Simulation summary

Compound & Functional & Remark & Unrelaxed W_sep [J m⁻²] & Vertical distance between the monolayer and the surface [Å] & Work function Φ of the contact [eV] & Change in E_vac after adding the 2D layer [eV] \\
\hline
ML WSi2N4 on a Ti(11-20) electrode & r2SCAN+rVV10 & - & 0.717 & 2.41 & 3.328 & -0.355 \\
monolayer α-In2Se3 (octahedral In down) on Al(100) & r2SCAN+rVV10 & the sheet didn't stay whole & 3.783 & 1.82 & 4.347 & 0.137 \\